DFT results

At the r²SCAN+rVV10 level, a (210)-oriented surface of AlGa$_3$Sb$_4$ (P$\bar{4}$3m) (terminated by half a plane of Sb over 2 Ga, from the bulk band edges) shows a CBM depth below vacuum of 3.90 eV. According to r2SCAN, a (111)-oriented surface of B$_2$Ga$_2$O$_7$Sr (Cmcm) (terminated by half a plane of O over GaB, O, half a plane of O and O, from the bulk band edges) has a CBM depth below vacuum of 3.27 eV. At the r²SCAN+rVV10 level, a (11$\bar{2}$0)-oriented surface of AlIn$_3$O$_6$ (P$\bar{6}$m2) (6.8 Å thick) shows a CBM depth below vacuum of 4.63 eV. According to r2SCAN, a (112)-oriented surface of Ge$_5$Si$_{11}$ (Cm) (terminated by Ge$_2$Si$_6$ over Ge$_3$Si$_5$, from the bulk band edges) has a CBM depth below vacuum of 4.35 eV. According to r2SCAN, a (100)-oriented surface of Ca$_2$Cu$_3$O$_5$ (Cmmm) (terminated by Ca$_2$Cu$_3$O$_5$ over Ca$_2$Cu$_3$O$_5$, from the bulk band edges) has a CBM depth below vacuum of 4.05 eV. At the HSE06 level, a (10$\bar{1}$)-oriented surface of double perovskite CoMnNd$_2$O$_6$ (terminated by O over O and O, from the bulk band edges) (remark: 4f levels left out) shows a CBM depth below vacuum of 3.61 eV. According to HSE06, the (10-11) surface of Sr4HfO6 (R-3c) (ending in O over 2 Sr, from the bulk band edges) has a CBM depth below vacuum of -0.88 eV. At the HSE06 level, a (001)-oriented surface of Ba$_4$O$_{15}$Sn$_5$Sr (P4/mmm) (terminated by BaO over SnO$_2$, BaO, SnO$_2$ and SrO, from the bulk band edges) shows a CBM depth below vacuum of 2.09 eV. At the HSE06 level, a (021)-oriented surface of SnS (tin monosulfide) (Cmcm) (terminated by S over Sn, from the bulk band edges) shows a CBM depth below vacuum of 4.31 eV. When SnS (Pnma) is measured, the surface electron affinity is 3.65 eV (single crystal, 300 K, XPS and IPES). According to N12, the (11-20) surface of MgCdSTe (R3m) (10.8 Å film) has a CBM depth below vacuum of 3.53 eV. At the r²SCAN+rVV10 level, the (110) surface of Rb2CdCl4 (I4/mmm) (ending in half a plane of Cl over Rb2CdCl2, from the bulk band edges) shows a CBM depth below vacuum of 3.65 eV. At the PBEsol level, a (10$\bar{1}$0)-oriented surface of CsMo$_2$O$_8$V (P$\bar{3}$m1) (9.8 Å thick) shows a CBM depth below vacuum of 4.09 eV. According to r²SCAN+rVV10, the (101) surface of Rb2MoS4 (Pnma) (ending in Rb over 2 S, S, Mo, Rb, RbS2 and S, from the bulk band edges) has a CBM depth below vacuum of 3.43 eV. According to r2SCAN, the (010) surface of Cu2HgSiS3Se (Cm) (11.6 Å film) has a CBM depth below vacuum of 4.74 eV. At the HSE06 level, a (01$\bar{2}$)-oriented surface of C$_{16}$H$_{20}$Cl$_2$FeMnN$_6$O$_2$ (P$\bar{1}$) (terminated by HN over half a plane of H, CH and C$_3$H, from the bulk band edges) shows a CBM depth below vacuum of 1.90 eV. According to HSE06@PBE, a (11$\bar{2}$0)-oriented surface of HgMgTe$_2$ (R3m) (6.9 Å thick) has a CBM depth below vacuum of 3.70 eV.